Formula, Method, Remark, Unit cell volume (24 atoms) [Å³]
t-NbLaO₄, PET-MAD-S 1.6 (machine-learned potential), doubtful: this method may have relaxed the cell to another structure than the given one, 332.2